MgHf₂N₃ (magnesium hafnium nitride) in Immm; DFT-r2SCAN; unit cell volume (Z = 2): 134.6 Å³; volume per atom: 11.22 Å³
TiSiO4 in P2/c; BEEF-vdW; unit cell volume: 110.2 Å³; number of atoms in the cell: 12
LaGe₃ (lanthanum germanide) in P6₃/mmc; DFT-PBEsol; unit cell volume: 168.6 Å³; number of formula units Z: 2; volume per atom: 21.08 Å³
PrScTeO6 in P-31c; DFT-r2SCAN; unit cell volume (Z = 2): 250.2 Å³
Ca-Mg-Zn-Al compound CaMgZn₂Al₂ in P3̄m1; DFT-r2SCAN; unit cell volume (Z = 1): 118.7 Å³
Ta-V-Ga compound TaV₄Ga₃ in Immm; DFT-r2SCAN; unit cell volume (Z = 2): 229.0 Å³
ordered Hf₀.₅Ti₀.₅S₂ in Pmn2₁; DFT (LDA); unit cell volume: 241.8 Å³; number of atoms in the cell: 12
SiGe in I-4m2; DFT-PBE; unit cell volume: 68.88 Å³; number of formula units Z: 2
Na₂LiY₃Se₆ (sodium lithium yttrium selenide) in C2/m; r2SCAN+rVV10; unit cell volume (Z = 2): 586.3 Å³
Cu2ZnI4 in I-42m; DFT (LDA); unit cell volume (Z = 2): 411.5 Å³
MgW₂O₆ (magnesium tungsten oxide) in C2/c; r2SCAN+U; unit cell volume (Z = 4): 391.0 Å³; volume per atom: 10.86 Å³
RbCo₂As₂ (rubidium cobalt arsenide) in I4/mmm; DFT-r2SCAN; unit cell volume: 202.1 Å³; number of atoms in the cell: 10
O₅Pr₂S₂Ti₂ in I4/mmm; MACE-MPA-0 (machine-learned potential); unit cell volume (Z = 2): 356.1 Å³; volume per atom: 16.19 Å³
Ga2SbAs in Pmc21; DFT-r2SCAN; unit cell volume: 205.6 Å³; number of atoms in the cell: 8
La-Ni-Zn compound La₆Ni₃Zn in P2₁/m; DFT-r2SCAN; unit cell volume: 564.8 Å³; number of formula units Z: 2
NaHSe in P21/m; r2SCAN+rVV10; unit cell volume (6 atoms): 112.9 Å³; volume per atom: 18.82 Å³